Calculated properties

- Cl4CuSb [I4_1/a]: r²SCAN+D4 density 4.07 g/cm³, energy above competing phases 91 meV/atom
- CIr2S [P6_3/mmc]: PBEsol density 14.10 g/cm³, mean distance to the nearest neighbour 2.256 Å, lattice constant a 3.352 Å, lattice constant c 10.37 Å, mean distance from the Ir site to its 3 nearest neighbours 2.167 Å
- AgH2Pd2 [I4/mmm]: r2SCAN density 10.32 g/cm³, energy above competing phases 24 meV/atom, cohesive energy 3.22 eV/atom, states at Fermi level 0.17 per eV per atom
- CeP [Fm-3m]: r2SCAN density 5.46 g/cm³, energy above competing phases -293 meV/atom, cohesive energy 5.45 eV/atom, states at Fermi level 1.12 per eV per atom [observed: density 5.506 g/cm³ (X-ray)]
- CsF3Ge [R3m]: r²SCAN+rVV10 density 4.29 g/cm³, energy above competing phases 107 meV/atom, cohesive energy 4.15 eV/atom
- ThPS [P4/nmm]: r²SCAN+rVV10 density 7.64 g/cm³, energy above competing phases 15 meV/atom, cohesive energy 6.11 eV/atom, states at Fermi level 0.31 per eV per atom
- I3La3Os [I4_132]: r²SCAN+rVV10 density 6.68 g/cm³, energy above competing phases 22 meV/atom, cohesive energy 4.87 eV/atom, states at Fermi level 0.77 per eV per atom
- Ca2Hg3In3 [Im-3m]: r2SCAN density 8.46 g/cm³, energy above competing phases 48 meV/atom, states at Fermi level 0.48 per eV per atom
- InS [C2/m]: optB86b-vdW density 5.21 g/cm³, energy above competing phases 8 meV/atom [observed: InS (Pnnm): density 5.18 g/cm³]
- ClFSn [Pnma]: r²SCAN+rVV10 density 4.63 g/cm³, energy above competing phases 18 meV/atom, cohesive energy 3.73 eV/atom
- Dy3Ni2IrZn3 [P-62m]: r2SCAN density 10.18 g/cm³, energy above competing phases 51 meV/atom, states at Fermi level 0.56 per eV per atom
- BaMo2N4 [Pmn2_1]: r2SCAN density 4.63 g/cm³, cohesive energy 5.32 eV/atom, states at Fermi level 0.345 per eV per atom